Simulation summary

* Ti2V2C3 (space group C2/m), (31-1) surface: GGA-PBEsol E_surf 2.27 J/m²
* Fm-3m AgBr(111) on P-3m1 HfS2(0001): r²SCAN+rVV10 work of separation 0.281 J/m², shortest distance across the interface 2.59 Å, dipole potential step across the interface 0.991 eV
* Ag2SnTe3 (space group No. 164): HSE calculated E_g 0.00 eV [measured: Ag2SnTe3 (phase not stated): band gap 0.08 eV (thermal gap, transport)]
* amorphous Hf53Al27Si20 oxide: r²SCAN+rVV10 (remark: a learned potential made the glass; this method failed its lab check; its conductivities tend to be low) AF thermal conductivity at 300 K 0.742 W/mK, thermal diffusivity coefficient at 300 K 0.317 mm²/s
* Lu2HfO5 (space group No. 15): GGA-PBEsol (remark: without LO-TO splitting) highest Γ-point phonon frequency 709 cm⁻¹
* CaB4S7 (space group Pmn21), F on S's site, site 4b at 0.12 0.33 0.47: r²SCAN with HSE06 band edges ε(+1/0) − E_v 2.79 eV, E_c − ε(+1/0) 0.98 eV, ε(0/-1) − E_v 3.01 eV, E_c − ε(0/-1) 0.76 eV
* AuSnSb2(110) slab (space group No. 122), 9.0-Å-thick slab: HISS calculated E_g 0.19 eV
* crystalline Ir3Nb on amorphous ZrO2 with 4.5 O/nm² between them: r²SCAN with HSE06 band edges (remark: a learned potential made the glass; doubtful) p-type Schottky barrier 3.037 eV